{"compound": "Pt15HfSe16", "space_group": "Fmm2", "method": "r²SCAN", "volume of the conventional unit cell [Å³]": 2810, "number of atoms in the cell": 128}
{"compound": "orthorhombic CsDyCdSe3", "space_group": "Cmcm", "method": "MS2", "volume of the conventional unit cell (Z = 4) [Å³]": 756.5}
{"compound": "trigonal Al4TeSeS2", "space_group": "P3m1", "method": "PBE+D3(BJ)", "volume of the conventional unit cell [Å³]": 193.9, "number of formula units Z": 1, "volume per atom [Å³]": 24.24}
{"compound": "MoSi2-type Hf2Cu", "space_group": "I4/mmm", "method": "RPBE", "volume of the conventional unit cell [Å³]": 116.4, "number of atoms in the cell": 6, "volume per atom [Å³]": 19.40}
{"compound": "orthorhombic HgCd2S2Se", "space_group": "Imm2", "method": "PET-OMAD-S (machine-learned potential)", "volume of the conventional unit cell (Z = 2) [Å³]": 312.2, "volume per atom [Å³]": 26.02}
{"compound": "monoclinic GaBr3", "space_group": "P21/c", "method": "vdW-DF2", "volume of the conventional unit cell (Z = 4) [Å³]": 563.7}
{"compound": "rhombohedral NiCu3", "space_group": "R-3m", "method": "EAM (force field)", "volume of the conventional unit cell (hexagonal axes) [Å³]": 139.2, "number of formula units Z": 3, "volume per atom [Å³]": 11.60}
{"compound": "Li4NI", "space_group": "R-3m", "method": "PBEsol", "volume of the conventional unit cell (hexagonal axes, 18 atoms) [Å³]": 274.5}
{"compound": "orthorhombic LaYAg2O2", "space_group": "Imma", "method": "SevenNet-l3i5 (machine-learned potential)", "volume of the conventional unit cell [Å³]": 507.7, "number of atoms in the cell": 24}
{"compound": "hexagonal IrCu", "space_group": "P-6m2", "method": "PET-OMAD-S (machine-learned potential)", "volume of the conventional unit cell (Z = 1) [Å³]": 25.93}
{"compound": "hexagonal ScGa2", "space_group": "P6/mmm", "method": "BEEF-vdW", "volume of the conventional unit cell (3 atoms) [Å³]": 53.78}
{"compound": "orthorhombic Dy2SbSe", "space_group": "Pmmn", "method": "r²SCAN", "volume of the conventional unit cell [Å³]": 212.8, "number of formula units Z": 2, "volume per atom [Å³]": 26.60}
{"compound": "monoclinic La4BiO4I", "space_group": "C2/m", "method": "r²SCAN", "volume of the conventional unit cell (20 atoms) [Å³]": 463.4}
{"compound": "K2HfRuO6", "space_group": "Fm-3m", "method": "PBEsol", "remark": "doubtful", "volume of the conventional unit cell [Å³]": 500.7, "number of formula units Z": 4}
{"compound": "rhombohedral CdHf(BO3)2", "space_group": "R-3", "method": "r²SCAN", "volume of the conventional unit cell (hexagonal axes) [Å³]": 326.1, "number of atoms in the cell": 30}
{"compound": "tetragonal ScRhCu2", "space_group": "I4/mmm", "method": "r2SCAN-L", "volume of the conventional unit cell [Å³]": 113.8, "number of formula units Z": 2}
{"compound": "weberite-type La3NbO7", "space_group": "Pnma", "method": "PBEsol", "volume of the conventional unit cell [Å³]": 650.9, "number of atoms in the cell": 44}
{"compound": "tetragonal Ba16Hf7RuO32", "space_group": "P4/mmm", "method": "PBE0", "volume of the conventional unit cell (Z = 1) [Å³]": 924.6}
{"compound": "monoclinic CsAlS2", "space_group": "C2/c", "method": "SevenNet-l3i5 (machine-learned potential)", "volume of the conventional unit cell [Å³]": 523.9, "number of formula units Z": 4}
{"compound": "cubic Co3Si", "space_group": "Pm-3m", "method": "PBE", "volume of the conventional unit cell (Z = 1) [Å³]": 42.12}
{"compound": "orthorhombic Rb2K3AgO2Te", "space_group": "Pmm2", "method": "MACE-MPA-0 (machine-learned potential)", "volume of the conventional unit cell [Å³]": 292.3, "number of atoms in the cell": 9}
{"compound": "CdZrN2", "space_group": "I41/amd", "method": "PET-OMAD-S (machine-learned potential)", "volume of the conventional unit cell (16 atoms) [Å³]": 201.8}
{"compound": "orthorhombic CsCuS", "space_group": "Cmcm", "method": "r2SCAN+rVV10", "volume of the conventional unit cell (12 atoms) [Å³]": 391.4}
{"compound": "monoclinic CuCo2F6", "space_group": "C2/m", "method": "r2SCAN+U", "volume of the conventional unit cell [Å³]": 204.7, "number of formula units Z": 2, "volume per atom [Å³]": 11.37}
{"compound": "trigonal Cs2Sc6S9", "space_group": "P-31m", "method": "r2SCAN+rVV10", "volume of the conventional unit cell (34 atoms) [Å³]": 813.6}
{"compound": "orthorhombic ZrPtPdZn", "space_group": "Imm2", "method": "MS-B86bl", "volume of the conventional unit cell (8 atoms) [Å³]": 130.5}
{"compound": "CsCl-type RhFe", "method": "PBEsol", "volume of the conventional unit cell (2 atoms) [Å³]": 26.06, "volume per atom [Å³]": 13.03}
{"compound": "monoclinic CsBiTe2", "space_group": "C2/c", "method": "r2SCAN+rVV10", "volume of the conventional unit cell (Z = 4) [Å³]": 765.9, "volume per atom [Å³]": 47.87}
{"compound": "chalcopyrite CdGeP2", "space_group": "I-42d", "method": "CHGNet 0.3.0 (machine-learned potential)", "volume of the conventional unit cell (Z = 4) [Å³]": 373.0}
{"compound": "orthorhombic TaAl2", "space_group": "Cmmm", "method": "SevenNet-l3i5 (machine-learned potential)", "volume of the conventional unit cell (Z = 4) [Å³]": 195.7}
{"compound": "hexagonal Ba6SiN2Te", "space_group": "P-6m2", "method": "MACE-MPA-0 (machine-learned potential)", "volume of the conventional unit cell [Å³]": 320.5, "number of formula units Z": 1}
{"compound": "tetragonal Rb2SiH5F", "space_group": "I4mm", "method": "HSE06", "volume of the conventional unit cell [Å³]": 279.9, "number of atoms in the cell": 18, "volume per atom [Å³]": 15.55}